Calculated properties

Q: What does PBEsol give for CuRu₂NbTa₂ (P4mm)?
A: The bulk modulus is 232 GPa.

Task: estimate the r2SCAN with HSE06 band edges result for Al on Ti's site in karrooite (MgTi2O5) (Cmcm).
Answer: unpaired electrons (charge +2) 1, unpaired electrons (charge +1) 0.00 and unpaired electrons (charge -1) 0.00

Task: estimate the r2SCAN+U result for CrGaAsO₆ (P4₂nm).
Answer: electron density of states mass 6.7 m_e, effective density of conduction states at 300 K 4.3e+20 per cm³, distance to the next conduction band of its spin 0.00 eV, distance to the conduction bottom of the other spin 1.90 eV, hole mass 2.3 m_e and hole density of states mass 2.1 m_e

Task: estimate the r2SCAN result for Ru₃Ti₂Sb₂ (R3m) (at 600 K).
Answer: median free path (heat carriers) 23 nm, median speed (heat carriers) 2.9 km/s and median lifetime (heat carriers) 7.2 ps